Computed values

Within r²SCAN+rVV10 fit to orders, Monte Carlo, chromium selenide bromide (space group P-3m1, #164) is found to have an ordering temperature from exchange parameters fitted to different magnetic orderings of 308 K.